First-principles data

## P2PrRu2 (I4/mmm, no. 139)
r²SCAN results
remark: 4f moments left out
net magnetic moment: 0.00 μB per formula unit

## MnTeO3 (P21/c)
MS2 results
remark: not the ground state
net magnetic moment: 5.0 μB per formula unit

## AlS8Ta4 (R3m, no. 160)
r²SCAN results
remark: the magnetic order is undecided
net magnetic moment: 0.98 μB per formula unit

## KRhSe2 (R-3m, no. 166)
HSE results
net magnetic moment: 0.00 μB per formula unit

## CaCs4F12Ni3 (R-3m, no. 166)
r2SCAN+U results
net magnetic moment: 6.0 μB per formula unit

## Au3C3La (P2_1/m, no. 11)
r²SCAN results
net magnetic moment: 0.00 μB per formula unit

## monoclinic Ba2O4Ti
r2SCAN+rVV10 results
net magnetic moment: 0.00 μB per formula unit

## Fe2NpSi2 (I4/mmm, no. 139)
SCAN+rVV10 results
remark: other calculations of this phase find no net moment
net magnetic moment: 2.26 μB per formula unit

## Er3PdGe3 (C2/m)
r²SCAN results
remark: 4f moments left out
net magnetic moment: 0.00 μB per formula unit

## LiNbO6W (P3, no. 143)
r²SCAN results
net magnetic moment: 0.00 μB per formula unit

## BiTaO4 (P-1)
r²SCAN results
net magnetic moment: 0.00 μB per formula unit

## NO2Ti6 (P-31m, no. 162)
r²SCAN results
net magnetic moment: 0.00 μB per formula unit

## Co5Pt (P-62m, no. 189)
r²SCAN results
net magnetic moment: 9.52 μB per formula unit

## SrNi2P4 (Fddd)
GGA-PBE results
net magnetic moment: 0.00 μB per formula unit

## Ba3MnO6Sc (C2/c, no. 15)
PBE+U results
remark: another spin order may be lower
net magnetic moment: 4.00 μB per formula unit

## Mn8Na11O4P9 (C2, no. 5)
r²SCAN results
net magnetic moment: 0.00 μB per formula unit